* amorphous Si42Ti32Ge26 oxide: r2SCAN+rVV10 (remark: a learned potential made the glass) ⟨Z*⟩ of Ge 3.56 e, ⟨Z*⟩ of O -1.89 e, ⟨Z*⟩ of Si 3.59 e, ⟨Z*⟩ of Ti 4.27 e
* C$_{10}$H$_9$F$_2$N$_3$O (P$\bar{1}$): HSE06 calculated bandgap 4.61 eV